Computed values

r2SCAN+rVV10 run on (0001) Pt2Te3 surface (space group No. 166), top layer Te, then Pt, Te, Te and Pt finished: cleavage energy = 31.7 meV/Å², tensile surface stress averaged over directions = 1.1 N/m
r2SCAN+rVV10 run on MnFeTe2 (space group P-4m2), (001) surface, ending in Te over MnFe finished: cleavage energy = 20.6 meV/Å², tensile surface stress averaged over directions = 0.0 N/m